DFT results

According to DFT-r2SCAN, CaB4O6F2 (P-1) has a unit cell volume (26 atoms) of 305.5 Å³.